First-principles data

| crystal | space group | case | method | gaps to the conduction edge at other points (near k = (0, 0.31, 0)) [eV] |
|---|---|---|---|---|
| La3Ta0.2Sb0.8O7 | Cmcm, orthorhombic | randomly substituted solid solution | HSE06 hybrid DFT | 5.10 |